{"formula": "hexagonal close-packed Y", "xc": "LDA (VWN)", "remark": "doubtful", "mean magnitude of the group velocity on the Fermi surface [10⁵ m/s]": 2.627}
{"formula": "AlZn", "sg": "Fd-3m, #227", "xc": "GGA-PBEsol", "mean magnitude of the group velocity on the Fermi surface [10⁵ m/s]": 13.36}
{"formula": "MoRu2Al", "sg": "Fm-3m", "xc": "DFT-LDA", "mean magnitude of the group velocity on the Fermi surface [10⁵ m/s]": 2.404, "GH [GPa]": 98.53, "Young's modulus (Voigt–Reuss–Hill average) [GPa]": 264.5, "C11 [GPa]": 375.2, "C12 [GPa]": 231.2, "C44 [GPa]": 121.6}
{"formula": "hcp La", "case": "-0.75% biaxial strain in the (10-10) plane", "xc": "r²SCAN", "remark": "doubtful", "mean magnitude of the group velocity on the Fermi surface [10⁵ m/s]": 3.110}
{"formula": "hcp Cd", "xc": "GGA-PBEsol", "mean magnitude of the group velocity on the Fermi surface [10⁵ m/s]": 13.39}
{"formula": "NbP", "sg": "P-6m2, #187", "xc": "GGA-PBE", "mean magnitude of the group velocity on the Fermi surface [10⁵ m/s]": 3.083}
{"formula": "TaNbAg2", "sg": "P4/mmm", "xc": "rev-vdW-DF2", "mean magnitude of the group velocity on the Fermi surface [10⁵ m/s]": 4.836}
{"formula": "AuCu3-type Pd3Lu", "xc": "r²SCAN", "mean magnitude of the group velocity on the Fermi surface [10⁵ m/s]": 4.688, "Drude ħω_p (rms average over x, y and z) [eV]": 4.973, "⟨ρλ⟩ (orientational average) [10⁻¹⁶ Ω m²]": 12.97}
{"formula": "Ag", "case": "at 4.5 GPa", "xc": "r²SCAN", "mean magnitude of the group velocity on the Fermi surface [10⁵ m/s]": 14.88, "Drude ħω_p (rms average over x, y and z) [eV]": 9.508, "⟨ρλ⟩ (orientational average) [10⁻¹⁶ Ω m²]": 8.289, "lab value": "Ag (Fm-3m) at ambient pressure: plasma energy 9.12 eV (Drude model)"}
{"formula": "NaCl-type ZnSe", "xc": "GGA-PBE", "mean magnitude of the group velocity on the Fermi surface [10⁵ m/s]": 4.942}
{"formula": "L12 In3Y", "case": "at 6 GPa", "xc": "PW91", "remark": "doubtful", "mean magnitude of the group velocity on the Fermi surface [10⁵ m/s]": 6.787}
{"formula": "AlAu2Hf", "sg": "Fm-3m, #225", "xc": "GGA-PBEsol", "remark": "doubtful", "mean magnitude of the group velocity on the Fermi surface [10⁵ m/s]": 7.933}
{"formula": "D022 VAl3", "sg": "I4/mmm", "case": "at 6 GPa", "xc": "GGA-PBEsol", "mean magnitude of the group velocity on the Fermi surface [10⁵ m/s]": 2.209}
{"formula": "Co2P", "sg": "Fm-3m, #225", "case": "on the lattice of Ir2P", "xc": "GGA-PBE", "mean magnitude of the group velocity on the Fermi surface [10⁵ m/s]": 3.323, "maximum site-projected spin moment [Bohr magnetons]": 0.000}
{"formula": "Cu2Rh", "sg": "P-3m1, #164", "xc": "GGA-PBEsol", "remark": "doubtful", "mean magnitude of the group velocity on the Fermi surface [10⁵ m/s]": 3.711}
{"formula": "L12 Ni3Ge", "case": "at 8 GPa", "xc": "GGA-PBEsol", "mean magnitude of the group velocity on the Fermi surface [10⁵ m/s]": 1.684, "Drude ħω_p (rms average over x, y and z) [eV]": 1.838, "⟨ρλ⟩ (orientational average) [10⁻¹⁶ Ω m²]": 24.63}
{"formula": "SrSi", "sg": "Cmcm", "case": "on the lattice of BaSi", "xc": "GGA-PBE", "remark": "doubtful", "mean magnitude of the group velocity on the Fermi surface [10⁵ m/s]": 3.760}
{"formula": "InAg3", "sg": "Pmm2, #25", "xc": "GGA-PBE", "remark": "doubtful", "mean magnitude of the group velocity on the Fermi surface [10⁵ m/s]": 10.17}
{"formula": "ε-TiH2", "xc": "GGA-PBE", "remark": "doubtful", "mean magnitude of the group velocity on the Fermi surface [10⁵ m/s]": 2.414}
{"formula": "NaAlOSe", "sg": "Pmm2", "case": "on the lattice of AgAlOSe", "xc": "PBE+D3(BJ)", "mean magnitude of the group velocity on the Fermi surface [10⁵ m/s]": 6.015}
{"formula": "LiAu", "sg": "P6_3/mmc, #194", "xc": "RPBE", "remark": "doubtful", "mean magnitude of the group velocity on the Fermi surface [10⁵ m/s]": 8.090}
{"formula": "RhAl3", "sg": "Pm-3m", "xc": "GGA-PBEsol", "remark": "doubtful", "mean magnitude of the group velocity on the Fermi surface [10⁵ m/s]": 5.983}
{"formula": "InBNAs", "sg": "R3m", "xc": "DFT-LDA", "mean magnitude of the group velocity on the Fermi surface [10⁵ m/s]": 9.683}
{"formula": "Cu2PtNi", "sg": "I4/mmm, #139", "xc": "optB88-vdW", "mean magnitude of the group velocity on the Fermi surface [10⁵ m/s]": 3.137}
{"formula": "In3Lu", "sg": "Pm-3m, #221", "xc": "GGA-PBE", "remark": "doubtful", "mean magnitude of the group velocity on the Fermi surface [10⁵ m/s]": 7.235}
{"formula": "PdAu3", "sg": "Pm-3m, #221", "case": "on the lattice of Au3Cu", "xc": "r²SCAN", "mean magnitude of the group velocity on the Fermi surface [10⁵ m/s]": 9.859, "Drude ħω_p (rms average over x, y and z) [eV]": 7.569, "⟨ρλ⟩ (orientational average) [10⁻¹⁶ Ω m²]": 9.545}
{"formula": "In2Cd", "sg": "Fm-3m, #225", "xc": "WC", "remark": "doubtful", "mean magnitude of the group velocity on the Fermi surface [10⁵ m/s]": 13.14}
{"formula": "L12 PdCu3", "sg": "Pm-3m", "case": "+1.6% biaxial strain in the (001) plane", "xc": "GGA-PBEsol", "remark": "doubtful", "mean magnitude of the group velocity on the Fermi surface [10⁵ m/s]": 7.016}
{"formula": "Ni3Si", "sg": "Pm-3m, #221", "xc": "GGA-PBEsol", "mean magnitude of the group velocity on the Fermi surface [10⁵ m/s]": 1.497, "GH [GPa]": 118.0, "Young's modulus (Voigt–Reuss–Hill average) [GPa]": 303.9, "C11 [GPa]": 351.6, "C12 [GPa]": 182.4, "C44 [GPa]": 147.4, "lab value": "Young's modulus 139.3 GPa"}
{"formula": "hcp Zn", "sg": "P63/mmc", "case": "-2.4% biaxial strain in the (0001) plane", "xc": "PBEsol+D3(BJ)", "remark": "doubtful", "mean magnitude of the group velocity on the Fermi surface [10⁵ m/s]": 13.94, "ΔE vs. the undeformed cell [meV atom⁻¹]": 14.04}
{"formula": "Ga3Ta", "sg": "Pm-3m, #221", "xc": "DFT-LDA", "remark": "doubtful", "mean magnitude of the group velocity on the Fermi surface [10⁵ m/s]": 5.141}
{"formula": "CsCl-type PdMg", "sg": "Pm-3m, #221", "xc": "MS2", "remark": "doubtful", "mean magnitude of the group velocity on the Fermi surface [10⁵ m/s]": 5.924}